r²SCAN+rVV10 run on Hg4Zn3BeSe8 (space group #17) finished: net moment = 0.00 μB/atom